Calculations on SrMgAl4C4 (space group P2/m) (wavelength: 405, thickness: 400, diameter: 20, bias: 0.8, gap: HSE06, bands: semilocal, shift: 0.15) with AMSET (on r²SCAN's bands) (remark: with an input set by hand) yield a mobility of electrons in the photodiode of 87.9 cm²/(V s) and a mobility of holes in the photodiode of 23.6 cm²/(V s).
Calculations on CaCdSe2 (space group R-3m) (wavelength: 355, thickness: 2000, diameter: 50, bias: 3, gap: HSE06, bands: semilocal) with AMSET (on r²SCAN's bands) yield a mobility of electrons in the photodiode of 119.5 cm²/(V s) and a mobility of holes in the photodiode of 20.2 cm²/(V s).